{"compound": "Nb2CS", "space_group": "P4/nmm", "method": "the learned potential PET-MAD, at its own relaxed structure and not DFT's", "volume in a learned potential, at its own relaxed structure [Å³ per atom]": 14.30, "formation energy in a learned potential, at its own relaxed structures [eV per atom]": -0.872, "energy above rivals in a learned potential, at its own relaxed structures [meV per atom]": 86}